At the r2SCAN, with independent particles level, Au₃Cd (space group Pm3̄m) shows a 365 nm k value of the film of 2.42 and a real part of the film's complex refractive index at 365 nm of 1.31.
At the r2SCAN+rVV10 level, SrCuScTe2Se (space group Cmcm) (at 600 K) shows an a-axis lattice thermal conductivity of a single 100 nm grain of 1.4 W/(m K), a κL along b in a single 100 nm grain of 0.71 W/(m K) and a c-axis lattice thermal conductivity of a single 100 nm grain of 1.0 W/(m K).
At the r2SCAN meta-GGA level, GaNi₆Pr₁₂ (space group Im3̄) shows a modulus of rigidity (G) of 16 GPa and a modulus of elasticity of 44 GPa.
According to r2SCAN meta-GGA, RbZnBe3F9 (space group P-6c2) has a formation energy of -3.28 eV atom⁻¹.
According to r2SCAN with HSE06 band edges, a Bi interstitial in Bi₃InO₆ (space group R3̄) (optimal growth conditions for forming the defect) (remark: further charges may be stable) has a formation energy (EF = Eg/2) of 2.51 eV.
At the r2SCAN+U level, alluaudite-like Co₃H₂NaO₁₂P₃ shows a mh at 15° to the (100) plane normal of 9.4 m₀, a hole effective mass along b of 28 m₀ and a m* of holes at 15° from the c-axis of 34 m₀.
At the PBEsol+SOC level, Ag₃Sn (space group Imm2) shows an energy of the highest-frequency phonon mode of 21 meV.
At the r2SCAN meta-GGA level, Nb₃O₈Rb (space group Pmmn) shows an electron density-of-states effective mass of 2.6 m₀, a conduction-band effective DOS at 300 K of 1e+20 cm⁻³, a spacing of the two lowest CBs of 0.01 eV, a valence-band hole effective mass of 7.3 m₀, a density of states effective mass of holes of 11 m₀ and a valence-band effective DOS at 300 K of 8.5e+20 cm⁻³.